hexagonal Ca1 N4 Zr3 (No. 194) | DFT (r2SCAN) | fraction of daylight transmitted by a 10-nm-thick film: 84 % | spectral width of the indefinite-permittivity range: 0.27 eV | average interband ε₂ between 800 and 2500 nm: 15
CaPdSi (Pnma) | DFT (r2SCAN) | fraction of daylight transmitted by a 10-nm-thick film: 49 % | spectral width of the indefinite-permittivity range: 0.00 eV | average interband ε₂ between 800 and 2500 nm: 33
Sr2PdCu3Ge4 (P-4m2) | DFT (r2SCAN) | fraction of daylight transmitted by a 10-nm-thick film: 45 % | spectral width of the indefinite-permittivity range: 0.00 eV | average interband ε₂ between 800 and 2500 nm: 33
Cu2SeS3 (Pm) | DFT (r2SCAN) | fraction of daylight transmitted by a 10-nm-thick film: 77 % | spectral width of the indefinite-permittivity range: 0.00 eV | average interband ε₂ between 800 and 2500 nm: 10